Simulation summary

[PET-OMAD-S (machine-learned potential)] ZrIr2In (I4/mmm): formation energy per atom = -0.60 eV per atom
[r2SCAN+rVV10] GaGeSe (R-3m, No. 166): formation energy per atom = -0.44 eV per atom
[r2SCAN+U] α′-NaO5V2: formation energy per atom = -2.42 eV per atom
[r2SCAN meta-GGA] Bi2CaO5 (P2_1/c, No. 14): formation energy per atom = -1.56 eV per atom
[r2SCAN meta-GGA] H4Na2O7Te2 (P-1, No. 2): formation energy per atom = -1.30 eV per atom
[r2SCAN meta-GGA] ScCrRh4In2 (P4/mmm): formation energy per atom = -0.63 eV per atom
[r2SCAN-L] Al3PdTi2 (R-3m, No. 166): formation energy per atom = -0.62 eV per atom
[r2SCAN meta-GGA] CN3Nb2Ru2 (P2/m, No. 10): formation energy per atom = -0.30 eV per atom
[DFT-LDA] AlAs2Ga2InSb2 (Cm, No. 8) (remark: doubtful: it includes the strain energy of another functional's geometry): formation energy per atom = -0.18 eV per atom
[r2SCAN meta-GGA] SrAgF4 (I41/a): formation energy per atom = -2.71 eV per atom
[r2SCAN meta-GGA] KNaNb2O6 (R3m, No. 160): formation energy per atom = -2.75 eV per atom
[r2SCAN meta-GGA] Ca3Ni2PdPt6 (R-3m, No. 166): formation energy per atom = -0.74 eV per atom
[r2SCAN+rVV10] N3Ta2 (P-4m2, No. 115): formation energy per atom = -1.33 eV per atom
[r2SCAN+rVV10] Au2O5PtZr (Pmn2_1, No. 31): formation energy per atom = -1.44 eV per atom
[r2SCAN+rVV10] SrB2O3F2 (P31m): formation energy per atom = -3.26 eV per atom
[DFT (PBEsol)] MoTa3W2 (P4/mmm, No. 123): formation energy per atom = -0.13 eV per atom
[r2SCAN+rVV10] BiNNd2 (P4/nmm, No. 129): formation energy per atom = -1.43 eV per atom
[r2SCAN meta-GGA] GaIMnO6 (P-31c, No. 163): formation energy per atom = -1.20 eV per atom
[r2SCAN meta-GGA] Al2IrPd (Fm-3m, No. 225): formation energy per atom = -0.91 eV per atom
[r2SCAN meta-GGA] CaHfIr2Zr (I-4m2, No. 119): formation energy per atom = -0.80 eV per atom
[r2SCAN meta-GGA] Cu8Ga (I4/mmm, No. 139): formation energy per atom = -0.04 eV per atom
[DFT (PBEsol)] AlAsGa3Sb3 (Cm, No. 8): formation energy per atom = -0.15 eV per atom
[r2SCAN+U] Cu2O7Sr2Y2 (Ima2, No. 46): formation energy per atom = -2.67 eV per atom
[rVV10] Pd5Se2Sn (I4/mmm, No. 139): formation energy per atom = -0.35 eV per atom
[r2SCAN meta-GGA] Hf2InZn (P4/mmm, No. 123): formation energy per atom = -0.21 eV per atom
[MS0] Ge6HfNi6 (P6/mmm, No. 191) (remark: doubtful: it includes the strain energy of another functional's geometry): formation energy per atom = -0.39 eV per atom
[r2SCAN+U+rVV10] Ag14Co17Mn4O42 (P3, No. 143): formation energy per atom = -1.00 eV per atom
[r2SCAN meta-GGA] Sb2Sc3Zr (P-4m2, No. 115): formation energy per atom = -0.86 eV per atom
[r2SCAN+rVV10] I8KPaRb2 (P-1, No. 2): formation energy per atom = -1.35 eV per atom
[MACE-MPA-0 (machine-learned potential)] C2GaGeV4 (P-6m2, No. 187): formation energy per atom = -0.53 eV per atom
[r2SCAN meta-GGA] BaNpO2(PO4)·H2O (P2_1/c, No. 14): formation energy per atom = -2.63 eV per atom
[MACE-MPA-0 (machine-learned potential)] AsBa (P6_3/mmc, No. 194): formation energy per atom = -1.01 eV per atom